First-principles data

Rh2Ta9S6 (P-62m) by r2SCAN -> unit cell volume 315.5 Å³, number of atoms in the cell 17, volume per atom 18.56 Å³
CrTaN2 (P4/mmm) by r2SCAN -> unit cell volume 40.25 Å³, number of formula units Z 1, volume per atom 10.06 Å³